DFT results

With DFT-PBEsol, we obtain for TiTaNbCo₉ (space group P4mm) a conventional cell volume (12 atoms) of 135.9 Å³.

Calculations on SmBi3O6 (space group R3) with DFT-r2SCAN yield a conventional cell volume (hexagonal axes, Z = 3) of 486.0 Å³ and a volume per atom of 16.20 Å³.

Calculations on InPS₃ (space group Immm) with DFT-r2SCAN yield a conventional cell volume (Z = 4) of 497.8 Å³.

With DFT-PBEsol, we obtain for Si₅GeC₂ (space group I4̄2m) a conventional cell volume of 236.9 Å³ and a number of atoms in the cell of 16.

Calculations on Zn₅Se₄Te (space group I4̄m2) with Stillinger-Weber (force field) yield a conventional cell volume (20 atoms) of 479.7 Å³.

With r²SCAN+U, we obtain for SrCrRhO₄ (space group P2₁/m) a conventional cell volume (28 atoms) of 364.3 Å³ and a volume per atom of 13.01 Å³.

With PET-OMat-S (machine-learned potential), we obtain for WTi₄C₅ (space group R3̄m) a conventional cell volume (hexagonal axes) of 307.2 Å³ and a number of atoms in the cell of 30.

Calculations on BaDy₂CoO₅ (space group Immm) with DFT-PBE yield a conventional cell volume of 250.2 Å³, a number of atoms in the cell of 18 and a volume per atom of 13.90 Å³.

With DFT-r2SCAN, we obtain for LaCu₂InSn (space group P4/nmm) a conventional cell volume (10 atoms) of 213.8 Å³.

Calculations on NaLu₃Si₂O₉ (space group P2₁/c) with DFT-r2SCAN yield a conventional cell volume of 761.4 Å³ and a number of formula units Z of 4.

Calculations on SiO₂ (space group I4̄2d) with r²SCAN0 yield a conventional cell volume of 178.9 Å³, a number of formula units Z of 4 and a volume per atom of 14.91 Å³.

With AM05, we obtain for Sr₂GaO₄ (space group I4/mmm) a conventional cell volume (Z = 2) of 189.8 Å³.